Simulation summary

compound  space group  theory  result
triclinic Rb7SmFe6O34P8  P-1, triclinic  r2SCAN+U  net moment without 4f moments 0.00 μB per formula unit
Sm2Fe17N3  R-3m  r²SCAN  net moment without 4f moments 44.59 μB per formula unit; magnetisation without 4f moments 1.87 T; spin polarisation at Fermi level percent without 4f moments 8
monoclinic PuTbK2Te4  P2/m, monoclinic  r2SCAN+rVV10  net moment without 4f moments 0.00 μB per formula unit
hexagonal Os5Tb12C15  P-62m, hexagonal  r²SCAN  net moment without 4f moments 1.36 μB per formula unit; magnetisation without 4f moments 0.031 T; spin polarisation at Fermi level percent without 4f moments 7